DFT results

compound & symmetry & method & unit cell volume (hexagonal axes, 84 atoms) [Å³] \\
\hline
V$_{4}$Ca$_{6}$KO$_{17}$ & No. 166 & r2SCAN+U & 1204 \\